First-principles data

Zr$_{5}$Mg$_{4}$ in I4/mmm / PET-OMat-S (machine-learned potential) / unit cell volume (18 atoms) 405.0 Å³
NbTaGeSe in P1 / WC / unit cell volume 140.6 Å³ / number of atoms in the cell 8
GaOsNbCa in F$\bar{4}$3m / LAK / unit cell volume 281.6 Å³ / number of formula units Z 4
In$_{2}$B$_{3}$N$_{4}$As in Imm2 / r2SCAN+D3(BJ) / unit cell volume 229.2 Å³ / number of atoms in the cell 20
InPd$_{3}$ in Pm$\bar{3}$m / PBEsol+SOC / unit cell volume 62.57 Å³ / number of atoms in the cell 4
AuNb4Te8 in R-3m, no. 166 / r2SCAN+rVV10 / unit cell volume (hexagonal axes) 1077 Å³ / number of atoms in the cell 39 / volume per atom 27.61 Å³
CaLi$_{2}$OS in P4/mmm / PBEsol / unit cell volume 71.17 Å³ / number of atoms in the cell 5 / volume per atom 14.23 Å³
BaCoGaGe2 in I4mm / r²SCAN / unit cell volume 207.2 Å³ / number of atoms in the cell 10 / volume per atom 20.72 Å³
RaPtF6 in R-3 / r²SCAN / unit cell volume (hexagonal axes, 24 atoms) 361.0 Å³
alpha-Sc / r2SCAN+rVV10 / unit cell volume (2 atoms) 49.49 Å³
Ti2V2C3 in R-3m / r²SCAN / unit cell volume (hexagonal axes, 21 atoms) 219.7 Å³
CmS2Br2 in C2/m / r2SCAN+rVV10 / unit cell volume 685.2 Å³ / number of atoms in the cell 20
Lu6ZnSnC2 in P4/mmm / PET-MAD-S 1.6 (machine-learned potential) / unit cell volume 207.4 Å³ / number of formula units Z 1 / volume per atom 20.74 Å³
Sn$_{4}$SeTe$_{3}$ in Pmmm / vdW-DF3-opt2 / unit cell volume 247.0 Å³ / number of formula units Z 1
Cu$_{6}$Sr$_{2}$P$_{5}$ in I4/mmm / r²SCAN / unit cell volume 410.8 Å³ / number of atoms in the cell 26
chalcopyrite AlCuSe$_{2}$ in I$\bar{4}$2d / CHGNet 0.3.0 (machine-learned potential) / unit cell volume 356.0 Å³ / number of atoms in the cell 16